Simulation summary

Within r2SCAN+SOC, Ta2Mo3 (space group Fmmm) is found to have a volume of the unit cell of 330.1 Å³ and a number of atoms in the cell of 20.
Within PBEsol, CsKCl2 (space group R-3m) is found to have a unit cell volume (hexagonal axes) of 425.7 Å³ and a number of atoms in the cell of 12.
Within AM05, Ru2CoAl3 (space group P4/mmm) is found to have a conventional cell volume of 75.89 Å³, a number of formula units Z of 1 and a volume per atom of 12.65 Å³.
Mn2NiCd (space group P4/mmm) was studied in LDA, where its cell volume V equals 53.75 Å³ and its number of atoms in the cell equals 4.